{"compound": "La₃Rh₂In₃", "space_group": "C2/m", "method": "r2SCAN", "imaginary part of the dielectric constant due to interband transitions at 0.5 eV": 52, "imaginary part of the dielectric constant due to interband transitions at 0.75 eV": 45, "imaginary part of the dielectric constant due to interband transitions at 1 eV": 37, "imaginary part of the dielectric constant due to interband transitions at 1.25 eV": 28, "imaginary part of the dielectric constant due to interband transitions at 1.5 eV": 23, "imaginary part of the dielectric constant due to interband transitions at 2 eV": 20}
{"compound": "Pt₅In₃", "space_group": "Cmmm", "method": "r2SCAN", "imaginary part of the dielectric constant due to interband transitions at 0.5 eV": 25, "imaginary part of the dielectric constant due to interband transitions at 0.75 eV": 26, "imaginary part of the dielectric constant due to interband transitions at 1 eV": 33, "imaginary part of the dielectric constant due to interband transitions at 1.25 eV": 31, "imaginary part of the dielectric constant due to interband transitions at 1.5 eV": 27, "imaginary part of the dielectric constant due to interband transitions at 2 eV": 26}
{"compound": "LaCu₂Sb₂O₄S₂", "space_group": "I4/mmm", "method": "r2SCAN+rVV10", "imaginary part of the dielectric constant due to interband transitions at 0.5 eV": 8.5, "imaginary part of the dielectric constant due to interband transitions at 0.75 eV": 0.55, "imaginary part of the dielectric constant due to interband transitions at 1 eV": 0.86, "imaginary part of the dielectric constant due to interband transitions at 1.25 eV": 1.9, "imaginary part of the dielectric constant due to interband transitions at 1.5 eV": 1.7, "imaginary part of the dielectric constant due to interband transitions at 2 eV": 3.3}
{"compound": "TiGaAl₂", "space_group": "I4/mmm", "method": "r2SCAN", "imaginary part of the dielectric constant due to interband transitions at 3 eV": 23, "imaginary part of the dielectric constant due to interband transitions at 5 eV": 19}
{"compound": "Ag₃Br₄", "space_group": "I4₁/amd", "method": "r2SCAN+rVV10", "imaginary part of the dielectric constant due to interband transitions at 3 eV": 0.60, "imaginary part of the dielectric constant due to interband transitions at 5 eV": 2.3}
{"compound": "Sr₂Ni₂GeN", "space_group": "Immm", "method": "r2SCAN", "imaginary part of the dielectric constant due to interband transitions at 3 eV": 5.3, "imaginary part of the dielectric constant due to interband transitions at 5 eV": 4.3}
{"compound": "Sr₂Pd₄In₃Sn", "space_group": "P-4m2", "method": "r2SCAN", "imaginary part of the dielectric constant due to interband transitions at 3 eV": 4.9, "imaginary part of the dielectric constant due to interband transitions at 5 eV": 5.1}
{"compound": "SrPdCu₂", "space_group": "Pmmn", "method": "r2SCAN", "imaginary part of the dielectric constant due to interband transitions at 0.5 eV": 61, "imaginary part of the dielectric constant due to interband transitions at 0.75 eV": 32, "imaginary part of the dielectric constant due to interband transitions at 1 eV": 25, "imaginary part of the dielectric constant due to interband transitions at 1.25 eV": 16, "imaginary part of the dielectric constant due to interband transitions at 1.5 eV": 11, "imaginary part of the dielectric constant due to interband transitions at 2 eV": 11}